We ran r²SCAN+rVV10 on Pm-3n Nb3Pt(111) on R-3m KLaS2(0001) and found that its shortest distance across is 2.68 Å and its interface dipole is 4.15 eV.